formula	space group	functional	result
Nb₅AlAs₂	#140	DFT (r2SCAN)	mean Bader charge (Nb) 0.59 e; mean Bader charge (Al) -0.22 e; mean Bader charge (As) -1.36 e
Ag₂Au₂Ga₃	#12	DFT (r2SCAN)	mean Bader charge (Ag) 0.11 e; mean Bader charge (Au) -0.83 e; mean Bader charge (Ga) 0.48 e